With DFT-r2SCAN, we obtain for orthorhombic HfVCo2Si2 in #31 an energy of formation of -0.7 eV per atom.
With DFT-r2SCAN, we obtain for the (100) surface of LiAg3O4 in P-43n a surface energy of 0.9 J/m².